First-principles data

The (201) surface of Sr3SnS4 (Cmmm) was studied in r²SCAN+rVV10, where its surface ionization energy equals 4.09 eV. Within HSE06 hybrid DFT, Ba₄Ge₃O₁₀ (I4/mmm, no. 139) (uniaxially strained by -0.75% along [110]) is found to have a volume of 13.0 Å³/atom. Within r²SCAN+rVV10, HfRb₅S₄ (Pmmn, no. 59) is found to have an electrons outside the atoms per formula unit of 0.32. VH₂(110)/Y₃Al₅O₁₂(110) was studied in r²SCAN+rVV10 with HSE06 band edges (remark: this method failed a lab check: a barrier's change between two metals on one substrate), where its electron barrier equals 1.82 eV and its hole barrier equals 4.43 eV.